Simulation summary

MgCd2Zn2O5 (Imm2)
functional: HSE06 hybrid DFT
calculated smallest direct gap: 1.884 eV

MgCd2SSe2 (Imm2)
functional: WC
calculated smallest direct gap: 1.057 eV

K2RbTlI4 (P2/m)
functional: HSE06 hybrid DFT
calculated smallest direct gap: 4.318 eV

Ba6ZrSe5S3 (Fmm2)
functional: r2SCAN+D3(BJ)-ATM
calculated smallest direct gap: 2.368 eV

K2NiF4-type Ca2SiO4 (100) (I4/mmm), 3.6 Å thick film
functional: HSEsol
calculated smallest direct gap: 4.921 eV

Cu2ZrS3 (001) (C2/m), 12.8 Å thick film
functional: HSE06 hybrid DFT
calculated smallest direct gap: 1.455 eV

SnW2O8 (P-3m1)
functional: r2SCAN0
calculated smallest direct gap: 6.948 eV

RbLiPb2S3 (Cm)
functional: HSE06 hybrid DFT
calculated smallest direct gap: 2.378 eV
hole mass (harmonic mean over directions): 2.357 m_e

LaFI2, two-dimensional (2D) nanosheet, parallel bilayer, I-on-La stacking
functional: rev-vdW-DF2
calculated smallest direct gap: 2.579 eV

CaRhO6Br (P312), +2.4% equibiaxial strain in (0001)
functional: HSE06 hybrid DFT
calculated smallest direct gap: 2.669 eV
energy relative to the unstrained cell: 14.61 meV/atom
mean in-plane stress, positive in tension: 8.137 GPa

BaB2SnO6 (R-3), -1.5% biaxial strain in the (0001) plane, other dimensions held
functional: PBEsol+D3(BJ)
calculated smallest direct gap: 4.357 eV

Li3CrO3H3 (R3), fixed Li3MoO3H3 cell
functional: DD-RSH-CAM
calculated smallest direct gap: 4.330 eV

CsKH2S2 (Pm), +2% biaxial strain parallel to (100), zero out-of-plane strain
functional: evGW@r2SCAN
calculated smallest direct gap: 6.345 eV

SnPb5SeTe5 (Pm)
functional: GW (G₀W₀@r2SCAN)
calculated smallest direct gap: 0.671 eV

MgZnHfTiN4 (P2/m), +2.4% equibiaxial strain in (001)
functional: B1WC
calculated smallest direct gap: 1.833 eV

ScInAl2N4 (R-3m), under 10 GPa pressure
functional: SOGGA
calculated smallest direct gap: 2.289 eV